First-principles data

Q: What does r2SCAN+U+rVV10 give for WTl3Br6 (space group P2_1/c)?
A: The energy above the ground-state hull is 0.0 meV atom⁻¹ and the calculated density is 6.55 g/cm³.

Task: estimate the r²SCAN result for Al2MgO4 (space group R3m).
Answer: energy above the ground-state hull 16 meV atom⁻¹, cohesion energy 6.13 eV per atom and calculated density 3.58 g/cm³
In experiments on Al2MgO4 (Fd-3m), the cohesive energy is 6.101 eV per atom. In experiments on Al2MgO4 (spinel, Fd-3m), the density is 3.58 g/cm³.

Q: What does r2SCAN+rVV10 give for Sc2DyRb3Se6 (space group C2/m) (remark: 4f levels left out)?
A: The energy above the ground-state hull is 6 meV atom⁻¹ and the calculated density is 4.84 g/cm³.

Task: estimate the r²SCAN result for CuNaS4O14 (space group P2_1/c).
Answer: energy above the ground-state hull 16 meV atom⁻¹, cohesion energy 4.12 eV per atom and calculated density 2.61 g/cm³

Q: What does r2SCAN+rVV10 give for C14H11CrNO2 (space group P-1)?
A: The energy above the ground-state hull is 282 meV atom⁻¹, the cohesion energy is 5.22 eV per atom and the calculated density is 1.67 g/cm³.

Q: What does r2SCAN+rVV10 give for PaY2Rb2S6 (space group C2/m)?
A: The energy above the ground-state hull is 12 meV atom⁻¹, the cohesion energy is 5.35 eV per atom, the calculated density is 3.93 g/cm³ and the spin-orbit-corrected formation energy per atom is -2.102 eV per atom.

Task: estimate the r2SCAN+U result for PuLaRbBr6 (space group P-31c).
Answer: energy above the ground-state hull 25 meV atom⁻¹ and calculated density 4.14 g/cm³

Q: What does r2SCAN+rVV10 give for In5RbI6 (space group C2/m)?
A: The energy above the ground-state hull is 59 meV atom⁻¹, the cohesion energy is 2.56 eV per atom, the calculated density is 4.67 g/cm³ and the spin-orbit-corrected formation energy per atom is -0.645 eV per atom.

Q: What does r2SCAN+rVV10 give for Pu3ScK4Te8 (space group R-3m)?
A: The energy above the ground-state hull is 3 meV atom⁻¹, the cohesion energy is 3.90 eV per atom, the calculated density is 5.73 g/cm³ and the spin-orbit-corrected formation energy per atom is -1.438 eV per atom.

Q: What does r²SCAN give for ScKS2 (space group P6_3/mmc)?
A: The energy above the ground-state hull is 0.0 meV atom⁻¹, the cohesion energy is 4.73 eV per atom and the calculated density is 2.67 g/cm³.

Q: What does r2SCAN+rVV10 give for Sn2PuTlBr8 (space group P2/m)?
A: The energy above the ground-state hull is 77 meV atom⁻¹, the cohesion energy is 3.23 eV per atom, the calculated density is 5.11 g/cm³ and the spin-orbit-corrected formation energy per atom is -1.128 eV per atom.

Task: estimate the r2SCAN+rVV10 result for Hg4SiSe6 (space group Cc).
Answer: energy above the ground-state hull 6 meV atom⁻¹, cohesion energy 2.50 eV per atom, calculated density 7.49 g/cm³ and spin-orbit-corrected formation energy per atom -0.327 eV per atom

Q: What does r2SCAN+U give for Ni2MgO3 (space group Immm)?
A: The energy above the ground-state hull is 3 meV atom⁻¹ and the calculated density is 5.72 g/cm³.

Q: What does r2SCAN+U give for PbCuAs2O7 (space group P21/c)?
A: The energy above the ground-state hull is 0.0 meV atom⁻¹, the calculated density is 5.77 g/cm³ and the spin-orbit-corrected formation energy per atom is -1.354 eV per atom.

Task: estimate the r2SCAN+rVV10 result for CdBaSiSe4 (space group Ama2).
Answer: energy above the ground-state hull 0.0 meV atom⁻¹, cohesion energy 3.93 eV per atom and calculated density 4.83 g/cm³

Task: estimate the r2SCAN+rVV10 result for BaRbAsS4 (space group P2_1/m).
Answer: energy above the ground-state hull 0.0 meV atom⁻¹, cohesion energy 3.88 eV per atom and calculated density 3.48 g/cm³

Task: estimate the r2SCAN+rVV10 result for CuTaPS5 (space group P-1).
Answer: energy above the ground-state hull 13 meV atom⁻¹, cohesion energy 4.57 eV per atom, calculated density 4.29 g/cm³ and spin-orbit-corrected formation energy per atom -0.642 eV per atom

Task: estimate the r2SCAN+rVV10 result for Pm2NdK3Te6 (space group C2/m) (remark: 4f levels left out).
Answer: energy above the ground-state hull 0.0 meV atom⁻¹, calculated density 4.98 g/cm³ and spin-orbit-corrected formation energy per atom -1.661 eV per atom

Q: What does r²SCAN give for KSc(SeO3)2 (space group Pnma)?
A: The energy above the ground-state hull is 0.0 meV atom⁻¹, the cohesion energy is 4.60 eV per atom and the calculated density is 3.67 g/cm³.

Task: estimate the r2SCAN+rVV10 result for C14H24Br3CoN4 (space group P-1).
Answer: energy above the ground-state hull 146 meV atom⁻¹, cohesion energy 4.37 eV per atom and calculated density 2.11 g/cm³

Task: estimate the r²SCAN result for CsNO2 (space group P3_121).
Answer: energy above the ground-state hull 0.0 meV atom⁻¹, cohesion energy 3.78 eV per atom and calculated density 3.70 g/cm³
As measured, CsNO2 (cubic, Pm-3m) has a density of 3.5 g/cm³.

Task: estimate the r²SCAN result for BiMgSc2O6 (space group R3).
Answer: energy above the ground-state hull 98 meV atom⁻¹, cohesion energy 5.67 eV per atom, calculated density 5.68 g/cm³ and spin-orbit-corrected formation energy per atom -2.710 eV per atom

Task: estimate the r²SCAN result for ZrYNaS4 (space group P2/m).
Answer: energy above the ground-state hull 45 meV atom⁻¹, cohesion energy 5.19 eV per atom and calculated density 3.25 g/cm³

Q: What does r2SCAN+rVV10 give for ThCuTlTe3 (space group Cmcm)?
A: The energy above the ground-state hull is 0.0 meV atom⁻¹, the cohesion energy is 4.26 eV per atom, the calculated density is 7.69 g/cm³ and the spin-orbit-corrected formation energy per atom is -0.837 eV per atom.